We ran r2SCAN+U on the (10-11) surface plane of Cs2 F6 K1 V1 [R-3m] (top layer half a layer of K, then Cs, from the bulk band edges) and found that its surface electron affinity is 0.9 eV. We ran HSE06 hybrid DFT on the (110) surface of double perovskite Ba2NiMoO6 [Fm-3m] (ending in 2 O over Ba2NiMoO2, from the bulk band edges) and found that its surface electron affinity is 3.3 eV. When the (110) surface of Ba3P4 [Fdd2] (ending in P over Ba, from the bulk band edges) is calculated with r2SCAN+rVV10, the surface electron affinity is 2.5 eV. When the (100) surface plane of orthorhombic silicon disulfide (top layer S, then Si, from the bulk band edges) is calculated with HSE06 hybrid DFT, the surface electron affinity is 3.0 eV. When the (110) surface plane of Co5 Sb5 V4 [I-4] (top layer half a layer of Sb, then Co, from the bulk band edges) is calculated with HSE06 hybrid DFT, the surface electron affinity is 3.6 eV. We ran r2SCAN meta-GGA on the (011) surface plane of kotoite-type cadmium orthoborate (top layer O, then CdO, from the bulk band edges) and found that its surface electron affinity is 3.7 eV. We ran HSE12 on the (100) surface plane of Cl1 Na1 O2 [C2/c] (thickness t = 11.6 Å) and found that its surface electron affinity is 1.4 eV. When the (001) surface of C12H12CdN12 [P-1] (ending in N over C (out of CH) and C, from the bulk band edges) is calculated with r2SCAN+rVV10, the surface electron affinity is 2.8 eV. We ran r2SCAN meta-GGA on the (100) surface of YAlGeO5 [Pbam] (ending in half a plane of Al2O2 over 2 O, from the bulk band edges) and found that its surface electron affinity is 1.7 eV.